Simulation summary

Formula	Symmetry	Functional	Remark	Result
LaAs2	P21/c	HSE06 with spin–orbit coupling	-	S (undoped, 300 K) 14 μV/K; S (undoped, 600 K) -10 μV/K; S (undoped, 900 K) -21 μV/K
N2STh2	P-3m1	r2SCAN with spin–orbit coupling	-	S (undoped, 900 K) -93 μV/K
Ca2AuN (calcium gold nitride)	Cmcm	HSE06 with spin–orbit coupling	-	S (undoped, 600 K) 22 μV/K
AsCuS4Sn	Imma	r2SCAN with spin–orbit coupling	The undoped crystal's own electrons and holes change the coefficient by 10 μV/K or more up to 10¹⁸ per cm³ at 300 K, up to 10¹⁹ at 600 K and up to 10²⁰ at 900 K, and the second set's often at heavier doping and lower temperature too. Those values, of which some even have their sign reversed, hang on the gap, and on giving electrons and holes the same relaxation time. r2SCAN usually makes a gap too narrow. HSE06 gives these bands a gap of 0.66 eV	intrinsic Seebeck coefficient along the c axis at 300 K -412 μV/K; intrinsic Seebeck coefficient along the c axis at 600 K -253 μV/K; intrinsic Seebeck coefficient along the c axis at 900 K -190 μV/K
AsMgSbSr2	Cmc2_1	r2SCAN with spin–orbit coupling	-	undoped thermopower at 600 K with ∇T along a -349 μV/K; undoped thermopower at 900 K with ∇T along a -257 μV/K; intrinsic Seebeck coefficient along the b axis at 600 K -162 μV/K; intrinsic Seebeck coefficient along the b axis at 900 K -45 μV/K; intrinsic Seebeck coefficient along the c axis at 600 K -350 μV/K; intrinsic Seebeck coefficient along the c axis at 900 K -304 μV/K
HgZnSe2 (mercury zinc selenide)	Pna2_1	r2SCAN with spin–orbit coupling	The undoped crystal's own electrons and holes change the coefficient by 10 μV/K or more up to 10¹⁸ per cm³ at 600 K and up to 10¹⁹ at 900 K, and the second set's often at heavier doping and lower temperature too. Those values, of which some even have their sign reversed, hang on the gap, and on giving electrons and holes the same relaxation time. r2SCAN usually makes a gap too narrow. HSE06 gives these bands a gap of 0.97 eV	intrinsic Seebeck coefficient along the c axis at 600 K -352 μV/K; intrinsic Seebeck coefficient along the c axis at 900 K -238 μV/K
Hg2ZnSe3 (mercury zinc selenide)	Cc	r2SCAN with spin–orbit coupling	The undoped crystal's own electrons and holes change the coefficient by 10 μV/K or more up to 10¹⁹ per cm³ at 300 K, up to 10²⁰ at 600 K and up to 10²⁰ at 900 K, and the second set's often at heavier doping and lower temperature too. Those values, of which some even have their sign reversed, hang on the gap, and on giving electrons and holes the same relaxation time. r2SCAN usually makes a gap too narrow. HSE06 gives these bands a gap of 0.47 eV	S (undoped, 300 K) -73 μV/K; S (undoped, 600 K) -75 μV/K; S (undoped, 900 K) -71 μV/K
YCuMgSe3	P21/m	r2SCAN with spin–orbit coupling	The undoped crystal's own electrons and holes change the coefficient by 10 μV/K or more up to 10¹⁸ per cm³ at 900 K, and the second set's often at heavier doping and lower temperature too. Those values hang on the gap, and on giving electrons and holes the same relaxation time. r2SCAN usually makes a gap too narrow	undoped Seebeck coefficient along the best-conducting direction at 600 K 104 μV/K; undoped Seebeck coefficient along the best-conducting direction at 900 K 40 μV/K; thermoelectric power of the undoped crystal along its second-best conducting axis at 600 K -816 μV/K; thermoelectric power of the undoped crystal along its second-best conducting axis at 900 K -594 μV/K; undoped Seebeck coefficient along the third-best conducting direction at 600 K -882 μV/K; undoped Seebeck coefficient along the third-best conducting direction at 900 K -575 μV/K
Cu2MoS4	P-42m	r2SCAN with spin–orbit coupling	The undoped crystal's own electrons and holes change the coefficient by 10 μV/K or more up to 10¹⁸ per cm³ at 900 K, and the second set's often at heavier doping and lower temperature too. Those values hang on the gap, and on giving electrons and holes the same relaxation time. r2SCAN usually makes a gap too narrow. HSE06 gives these bands a gap of 1.82 eV	undoped thermopower at 600 K with ∇T along a 266 μV/K; undoped thermopower at 900 K with ∇T along a 253 μV/K; intrinsic Seebeck coefficient along the c axis at 600 K -137 μV/K; intrinsic Seebeck coefficient along the c axis at 900 K -98 μV/K
beta-BaCu4S3	-	r2SCAN with spin–orbit coupling	The undoped crystal's own electrons and holes change the coefficient by 10 μV/K or more up to 10¹⁸ per cm³ at 300 K, up to 10¹⁹ at 600 K and up to 10²⁰ at 900 K, and the second set's often at heavier doping and lower temperature too. Those values, of which some even have their sign reversed, hang on the gap, and on giving electrons and holes the same relaxation time. r2SCAN usually makes a gap too narrow. HSE06 gives these bands a gap of 0.88 eV	undoped thermopower at 600 K with ∇T along a 180 μV/K; undoped thermopower at 900 K with ∇T along a 160 μV/K; intrinsic Seebeck coefficient along the b axis at 300 K -246 μV/K; intrinsic Seebeck coefficient along the b axis at 600 K -170 μV/K; intrinsic Seebeck coefficient along the b axis at 900 K -152 μV/K
AsCaCuO4	Imma	r2SCAN with spin–orbit coupling	-	S (undoped, 900 K) -456 μV/K
CuMg2InSe4 (copper magnesium indium selenide)	Cm	r2SCAN with spin–orbit coupling	The undoped crystal's own electrons and holes change the coefficient by 10 μV/K or more up to 10¹⁸ per cm³ at 300 K, up to 10¹⁹ at 600 K and up to 10²⁰ at 900 K, and the second set's often at heavier doping and lower temperature too. Those values, of which some even have their sign reversed, hang on the gap, and on giving electrons and holes the same relaxation time. r2SCAN usually makes a gap too narrow. HSE06 gives these bands a gap of 1.02 eV	S (undoped, 300 K) -292 μV/K; S (undoped, 600 K) -155 μV/K; S (undoped, 900 K) -120 μV/K